DFT results

[DFT (r2SCAN)] NiMn2S4 in Fd-3m: elastic stiffness constant C11 = 120 GPa, elastic stiffness constant C12 = 55.7 GPa, elastic stiffness constant C44 = 46.1 GPa
[DFT (r2SCAN)] K3NaAg2Te3 in Amm2: mean atomic volume = 30.0 Å³ per atom
[DFT (r2SCAN)] YCu₂In₅ in Immm: imaginary dielectric function ε2 (interband only) at 3 eV = 16, imaginary dielectric function ε2 (interband only) at 5 eV = 4.7
[Boltzmann equation in the hybrid HSE06] La₃InTe₂ in Immm: relative coherence contribution to the lattice thermal conductivity at 300 K (BTE, HSE06) = 1.51 %, mean fractional phonon linewidth ⟨Γ/ω⟩ at T = 300 K from HSE06 = 0.6 %
[r2SCAN+rVV10] KTl₂ReBr₈ in P2/m: magnetisation μ0M = 0.059 T, spin polarization at EF = 98 %
[DFT-LDA] ordered Sn₀.₂₅Ge₀.₇₅ in R3̄m: lowest q = 0 optical phonon frequency ν_opt (minus sign if imaginary) = 40.83 cm⁻¹
[DFT (r2SCAN)] AgMgAlF6 in P-31c, (10-10) surface, ending in Mg (out of MgAl) over 2 F, 2 F, Al (out of MgAl) and 2 F: energy separation of unfilled surface states below the conduction-band bottom = 0.27 eV, mean in-plane tensile surface stress = -0.2 N/m
[r2SCAN+rVV10] C₃H₃NO₂S₂ in P2₁/c: elastic stiffness constant C11 = 21.9 GPa, elastic stiffness constant C12 = 8.4 GPa, elastic stiffness constant C13 = 6.7 GPa, elastic stiffness constant C22 = 27.0 GPa, elastic stiffness constant C23 = 11.5 GPa, elastic stiffness constant C33 = 64.5 GPa
[DFT (r2SCAN)] CaAg₂Zn₉ in R3̄m: shortest Zn–Zn distance = 2.50 Å, nearest-neighbour bond length d(Ag–Zn) = 2.90 Å, nearest-neighbour bond length d(Ca–Zn) = 2.97 Å
[r2SCAN+rVV10 with HSE06 band edges] SrSnO₃(010) (Pnma)/PbClF(001) (P4/nmm) heterostructure: barrier height for holes going from SrSnO₃ to PbClF = -1.07 eV
[DFT (r2SCAN)] MgNi2Ge in P63/mmc: CIELAB lightness L* = 80, a* coordinate in CIELAB color space = -3, CIELAB b* = 17, CIELAB chroma = 17
[DFT (r2SCAN)] Sc₄Sb₂PS in P4/mmm, on the lattice of Sc4Sb2PSe: N(E) within ~0.2 eV of EF = 0.277 states/eV per atom